| Formula | Symmetry | Case | Method | Remark | Result |
|---|---|---|---|---|---|
| Ti5Sn | Cmmm | - | DFT (r2SCAN) | doubtful: the average over energy may be far from the value at the Fermi level itself, and can even change the other way | density of states N(E) averaged over approximately EF ± 0.2 eV 1.064 states/eV per atom |
| Al3Rh2Mn | P4/mmm, tetragonal | biaxially strained by +1.5% in the (001) plane, cell otherwise fixed | optB88-vdW | - | density of states N(E) averaged over approximately EF ± 0.2 eV 0.355 states/eV per atom; spin polarization near EF 2.62 %; maximum spin magnetic moment on a single atom 2.412 Bohr magnetons |
| Ga6Ag5Mg (0 1 0) surface | C2/m, monoclinic | slab thickness = 4.4 Å | DFT-LDA | doubtful | density of states N(E) averaged over approximately EF ± 0.2 eV 0.525 states/eV per atom |
| CoRhMnSi | F-43m, cubic | (001) biaxial strain, ε = -3% | TM | - | density of states N(E) averaged over approximately EF ± 0.2 eV 0.272 states/eV per atom; avg. Fermi velocity vF 5.636 10⁵ m/s; spin polarization near EF 92.41 %; maximum spin magnetic moment on a single atom 3.299 Bohr magnetons |
| VHf2S2Se4 | Cm, monoclinic | (001) biaxial strain, ε = -1% | rev-vdW-DF2 | - | density of states N(E) averaged over approximately EF ± 0.2 eV 0.468 states/eV per atom; spin polarization near EF 76.50 %; maximum spin magnetic moment on a single atom 1.127 Bohr magnetons; energy relative to the unstrained structure 1.669 meV/atom; avg. in-plane stress (+ = tension) -1.258 GPa |
| SnIr | Pm-3m, cubic | - | DFT (r2SCAN) | - | density of states N(E) averaged over approximately EF ± 0.2 eV 1.008 states/eV per atom; avg. Fermi velocity vF 4.164 10⁵ m/s; energy per atom referenced to the P63/mmc structure 400.1 meV/atom |
| Au2CrO2 | P-3m1 | +1% biaxial strain in the (0001) plane, other dimensions held | r2SCAN+rVV10 | doubtful | density of states N(E) averaged over approximately EF ± 0.2 eV 0.359 states/eV per atom |
| La2MgSr | Pmm2, orthorhombic | in the CaMgLa2 lattice | DFT-LDA | - | density of states N(E) averaged over approximately EF ± 0.2 eV 1.092 states/eV per atom; avg. Fermi velocity vF 2.772 10⁵ m/s |
| HfSeTe | P3m1, trigonal | - | DFT-LDA | - | density of states N(E) averaged over approximately EF ± 0.2 eV 0.204 states/eV per atom; avg. Fermi velocity vF 3.369 10⁵ m/s |
| Co7Pd | Imm2 | - | DFT (r2SCAN) | - | density of states N(E) averaged over approximately EF ± 0.2 eV 0.722 states/eV per atom; spin polarization near EF -65.98 %; maximum spin magnetic moment on a single atom 1.962 Bohr magnetons |
| SnAu2SbBi2 | Cm, monoclinic | at p = 2 GPa | optPBE-vdW | doubtful: the k-mesh, or the interpolation on it, may be too coarse | density of states N(E) averaged over approximately EF ± 0.2 eV 0.360 states/eV per atom |
| Zn3NiMn2 | P4/mmm, tetragonal | - | LAK | - | density of states N(E) averaged over approximately EF ± 0.2 eV 0.581 states/eV per atom; spin polarization near EF -35.82 %; maximum spin magnetic moment on a single atom 3.681 Bohr magnetons |